Computed values

boron subarsenide (B6As)
functional: derived from diffusion Monte Carlo on cohesion (with LDA's fixed nodes) and from the RPA on formation and cohesion (on r2SCAN's orbitals)
amount by which the random phase approximation underestimates the cohesive energy: 0.39 eV atom⁻¹

BeB10CAs2 [Cm]
functional: derived from diffusion Monte Carlo on cohesion (with LDA's fixed nodes) and from the RPA on formation and cohesion (on r2SCAN's orbitals)
amount by which the random phase approximation underestimates the cohesive energy: 0.38 eV atom⁻¹

BaSr3SbAsO [I4mm]
functional: derived from diffusion Monte Carlo on cohesion (with LDA's fixed nodes) and from the RPA on formation and cohesion (on r2SCAN's orbitals)
amount by which the random phase approximation underestimates the cohesive energy: 0.08 eV atom⁻¹

cubic double perovskite Sr2AlSbO6
functional: derived from diffusion Monte Carlo on cohesion (with LDA's fixed nodes) and from the RPA on formation and cohesion (on r2SCAN's orbitals)
amount by which the random phase approximation underestimates the cohesive energy: 0.22 eV atom⁻¹